orthorhombic VCd2BiO6 (No. 36) by DFT-r2SCAN -> maximum thickness-mode coupling k_t² for longitudinal bulk acoustic waves 1.0 %, maximum longitudinal piezoelectric strain coefficient 3.9 pC/N, highest longitudinal piezoelectric stress constant 0.56 C/m², largest transverse piezoelectric stress coefficient e31,f of a film clamped in plane 0.50 C/m², maximum piezoelectric voltage constant g_33 27.1 mV m/N, highest thin-film figure of merit for energy harvesting (e31,f²/ε) 2.0 GPa
tetragonal V2La3N6 (No. 139) by DFT-r2SCAN -> net magnetization 0.0 μ_B/atom